DFT results

Zr2Cu2SnSiAs2 [P-4m2] | r2SCAN | interband ε2 (0.5 eV) 48 | interband ε2 (0.75 eV) 38 | interband ε2 (1 eV) 25 | interband ε2 (1.25 eV) 21 | interband ε2 (1.5 eV) 22 | interband ε2 (2 eV) 21
TaNiB [P2_1/m] | r2SCAN | interband ε2 (0.5 eV) 39 | interband ε2 (0.75 eV) 28 | interband ε2 (1 eV) 27 | interband ε2 (1.25 eV) 26 | interband ε2 (1.5 eV) 29 | interband ε2 (2 eV) 26
ZrZn3 [Pmmn] | r2SCAN | interband ε2 (3 eV) 10 | interband ε2 (5 eV) 11
Pd4Cu3Ge2 [C2/m] | r2SCAN | interband ε2 (3 eV) 8.9 | interband ε2 (5 eV) 6.9
TaNb14Pd [Cmmm] | r2SCAN | interband ε2 (3 eV) 19 | interband ε2 (5 eV) 17
SrAgGa4 [Cmcm] | r2SCAN | interband ε2 (0.5 eV) 101 | interband ε2 (0.75 eV) 98 | interband ε2 (1 eV) 81 | interband ε2 (1.25 eV) 54 | interband ε2 (1.5 eV) 38 | interband ε2 (2 eV) 25
Sc3Sn [Pm-3m] | r2SCAN | interband ε2 (3 eV) 7.5 | interband ε2 (5 eV) 11
Ba2MgAu3 [Fmmm] | r2SCAN | interband ε2 (0.5 eV) 24 | interband ε2 (0.75 eV) 19 | interband ε2 (1 eV) 22 | interband ε2 (1.25 eV) 18 | interband ε2 (1.5 eV) 15 | interband ε2 (2 eV) 11